At the r2SCAN+rVV10 level, Fm-3m VN(100) on Pna21 BiInO3(110) (remark: this method failed a lab check: work of separation) shows a separation work of 0.78 J m-2.

According to r2SCAN+rVV10, BiCdI<sub>2</sub> (space group P-3m1, trigonal) has a shear modulus of 9 GPa and a modulus of elasticity of 24 GPa.

According to HSE06, Hf2GeSb3 (space group P-4m2) has a mean atomic volume of 22 Å³/atom.

At the r2SCAN+rVV10 with HSE06 band edges level, monolayer MoTe2 on Ti(11-20) (remark: the sheet didn't stay whole; this method failed a lab check: a barrier's change between two contacts, against spectra) shows a Φ<sub>Bn</sub> of 0.891 eV and a Φ<sub>Bp</sub> of 0.485 eV.

At the r2SCAN+rVV10 with HSE06 band edges level, a film of TiIr<sub>3</sub>(110) on yttrium oxide (110) (remark: this method failed a lab check: a barrier's change between two metals on one substrate) shows a Φ<sub>Bn</sub> of 2.13 eV and a Φ<sub>Bp</sub> of 3.55 eV.

According to r2SCAN+rVV10 with HSE06 band edges, P<sub>S</sub> in wurtzite CdS (remark: further charges may be stable) has a zero-phonon line for electron capture in charge state 0 of 1.37 eV, a lattice reorganization energy λ (e⁻ capture, initial q = 0) of 0.23 eV, a mean phonon energy E<sub>ph</sub> for capture of an electron by the 0 charge state of 26 meV, a lower bound on the Huang–Rhys factor S for electron capture in charge state 0 of 8.9, a classical barrier for electron capture by multiphonon emission at a center of charge 0 of 1.40 eV and an emission maximum assuming radiative electron capture by a center of charge 0 of 1.14 eV.

According to r2SCAN, Zr<sub>2</sub>BeP (space group P2<sub>1</sub>/m, monoclinic) has an orbital-resolved DOS at E<sub>F</sub> for Zr 4d (eV⁻¹ per Zr atom) of 0.79 and an orbital-resolved DOS at E<sub>F</sub> for P 3p (eV⁻¹ per P atom) of 0.056.

According to r2SCAN, Ga<sub>3</sub>Al<sub>4</sub> (space group Immm, orthorhombic) has a hyperbolic window width of 0.00 eV and an avg. Im ε<sub>inter</sub> for λ from 800 to 2500 nm of 60.

According to r2SCAN, VRu<sub>2</sub>Ir (space group Amm2, orthorhombic) has a magnetic moment per atom of 0.1 Bohr magnetons per atom.

At the r2SCAN level, Zn<sub>2</sub>Ga<sub>3</sub>Al<sub>4</sub> (space group C2/m, monoclinic) shows an ε<sub>2</sub>^inter(0.5 eV) of 223, an ε<sub>2</sub>^inter(0.75 eV) of 86, an ε<sub>2</sub>^inter(1 eV) of 41, an ε<sub>2</sub>^inter(1.25 eV) of 30, an ε<sub>2</sub>^inter(1.5 eV) of 40 and an ε<sub>2</sub>^inter(2 eV) of 28.

According to r2SCAN + spin-orbit coupling, IrN2 (space group P21/c) (remark: The undoped crystal's own electrons and holes change the coefficient by 10 μV/K or more up to 10¹⁹ per cm³ at 600 K and up to 10²⁰ at 900 K, and the second set's often at heavier doping and lower temperature too. Those values hang on the gap, and on giving electrons and holes the same relaxation time. r2SCAN usually makes a gap too narrow. HSE06 gives these bands a gap of 1.10 eV) has an intrinsic σ/τ at 300 K of 0.00060 ×10¹⁸ per Ω m s, an intrinsic σ/τ at 600 K of 0.16 ×10¹⁸ per Ω m s and an intrinsic σ/τ at 900 K of 1.4 ×10¹⁸ per Ω m s.

According to r2SCAN, IrCuZn<sub>2</sub> (space group Cmmm, orthorhombic) has an ε<sub>2</sub>^inter(3 eV) of 11 and an ε<sub>2</sub>^inter(5 eV) of 8.5.